First-principles data

Calculations on the 155Gd Mössbauer spectrum of Gd₃Sc₅O₁₂ (Ia-3d) with r2SCAN meta-GGA yield an isomer shift against a source in SmPd3 (Gd) of 0.60 mm/s, a quadrupole coupling (Gd) of 3.65 mm/s, a field gradient Vzz (Gd) of 8.30 ×10²¹ V/m² and a field gradient's asymmetry (Gd) of 0.07.
Calculations on the 155Gd Mössbauer spectrum of BaGdCuTe₃ (Cmcm) with r2SCAN+rVV10 yield an isomer shift against a source in SmPd3 (Gd) of 0.57 mm/s, a quadrupole coupling (Gd) of -0.78 mm/s, a field gradient Vzz (Gd) of -1.77 ×10²¹ V/m² and a field gradient's asymmetry (Gd) of 0.40.
Calculations on the 155Gd Mössbauer spectrum of GdGaGe₂O₇ (P2₁/c) with r2SCAN meta-GGA yield an isomer shift against a source in SmPd3 (Gd) of 0.58 mm/s, a quadrupole coupling (Gd) of 2.73 mm/s, a field gradient Vzz (Gd) of 6.20 ×10²¹ V/m² and a field gradient's asymmetry (Gd) of 0.44.
With r2SCAN meta-GGA, we obtain for the 155Gd Mössbauer spectrum of Gd₂Co₃Zn₁₄ (R-3m) an isomer shift against a source in SmPd3 (Gd) of 0.51 mm/s, a quadrupole coupling (Gd) of -0.50 mm/s, a field gradient Vzz (Gd) of -1.13 ×10²¹ V/m² and a field gradient's asymmetry (Gd) of 0.48.
With r2SCAN meta-GGA, we obtain for the 155Gd Mössbauer spectrum of Ba₃Gd₂O₅Br₂ (I4/mmm) an isomer shift against a source in SmPd3 (Gd) of 0.40 mm/s, a quadrupole coupling (Gd) of 10.81 mm/s, a field gradient Vzz (Gd) of 24.6 ×10²¹ V/m² and a field gradient's asymmetry (Gd) of 0.00.
Calculations on the 155Gd Mössbauer spectrum of SrGdFe₄C₄ (P4/mmm) with r2SCAN meta-GGA yield an isomer shift against a source in SmPd3 (Gd) of 0.55 mm/s, a quadrupole coupling (Gd) of -6.99 mm/s, a field gradient Vzz (Gd) of -15.9 ×10²¹ V/m² and a field gradient's asymmetry (Gd) of 0.02.
Calculations on the 155Gd Mössbauer spectrum of RaGdCl₅ (C2/c) with r2SCAN+rVV10 yield an isomer shift against a source in SmPd3 (Gd) of 0.61 mm/s, a quadrupole coupling (Gd) of 4.10 mm/s, a field gradient Vzz (Gd) of 9.32 ×10²¹ V/m² and a field gradient's asymmetry (Gd) of 0.98.
With r2SCAN meta-GGA, we obtain for the 155Gd Mössbauer spectrum of Gd₂Sc₂Ga₂O (I4/mmm) an isomer shift against a source in SmPd3 (Gd) of 0.44 mm/s, a quadrupole coupling (Gd) of 2.75 mm/s, a field gradient Vzz (Gd) of 6.24 ×10²¹ V/m² and a field gradient's asymmetry (Gd) of 0.00.
With r2SCAN meta-GGA, we obtain for the 155Gd Mössbauer spectrum of Gd₂Ru₂Ir₃B₄ (Fmmm) an isomer shift against a source in SmPd3 (Gd) of 0.41 mm/s, a quadrupole coupling (Gd) of -7.67 mm/s, a field gradient Vzz (Gd) of -17.4 ×10²¹ V/m² and a field gradient's asymmetry (Gd) of 0.91.